First-principles data

Formula  Symmetry  Theory  Remark  Result
Mg₅BeS₃Se₃  P3m1  PET-MAD-S 1.6 (machine-learned potential)  -  unit cell volume (Z = 1) 276.4 Å³
gold titanium silicide Au₂TiSi  Cmcm  DFT (r2SCAN)  -  unit cell volume (Z = 4) 260.8 Å³; volume per atom 16.30 Å³
ZrTe  P-6m2  PET-OMAD-S (machine-learned potential)  -  unit cell volume 46.80 Å³; number of formula units Z 1
intermetallic MgBi  R3̄m  r2SCAN+rVV10  -  unit cell volume (hexagonal axes) 1020 Å³; number of formula units Z 18; volume per atom 28.33 Å³
cobalt nickel silicide CoNiSi  P6₃/mmc  DFT (PBEsol)  -  unit cell volume (Z = 2) 62.85 Å³
Ti3TaCoAl5  P4mm  EAM (force field)  doubtful: it relaxed to a cell whose proportions differ from the given one's by over 8%  unit cell volume (10 atoms) 167.0 Å³
scandium rhodium oxide Sc₃RhO₆  C2/m  r2SCAN+rVV10  -  unit cell volume (20 atoms) 233.6 Å³
intermetallic MgLa₂Y  P4mm  DFT (r2SCAN)  -  unit cell volume (4 atoms) 131.3 Å³
potassium thallium chromium chloride KTl₂CrCl₆  R3̄  DFT (r2SCAN)  -  unit cell volume (hexagonal axes, Z = 3) 858.3 Å³
intermetallic MnFe₂Pd₄Ni₅  Pmmm  DFT (PBEsol)  -  unit cell volume (Z = 1) 147.4 Å³
barium nickel silicide Ba₈NiSi  P4/nmm  DFT (r2SCAN)  -  unit cell volume (Z = 2) 1067 Å³
intermetallic HgCd₂  I4/mmm  DFT (r2SCAN)  -  unit cell volume (6 atoms) 137.2 Å³
chromium ruthenium arsenide CrRuAs₂  Pmc2₁  MACE-MPA-0 (machine-learned potential)  -  unit cell volume (Z = 2) 121.7 Å³
intermetallic PdAuAgSn₂  P3m1  BEEF-vdW  -  unit cell volume (5 atoms) 110.2 Å³
strontium aluminum rhodium oxide Sr₈AlRh₃O₁₆  I4̄2m  DFT (r2SCAN)  -  unit cell volume (56 atoms) 752.1 Å³
TaVMoSi6  P2  PET-OMat-S (machine-learned potential)  -  unit cell volume (Z = 1) 123.3 Å³